DFT results

HSE12s run on Zr3Ti3Sn2Si in P-62m, no. 189, manganese substitutional on zirconium, 1 in 9 finished: density of states N(E) averaged over approximately E_F ± 0.4 eV = 0.368 states/eV per atom, electron spin polarization in an energy window around E_F = 1.78 %, total magnetization of the cell = 3.223 Bohr magnetons, highest spin magnetic moment among all atomic sites = 4.445 Bohr magnetons
HISS run on TaZr2Mn in Immm, no. 71, on the lattice of TaNb2Mn finished: computed bandgap energy = 0.0 eV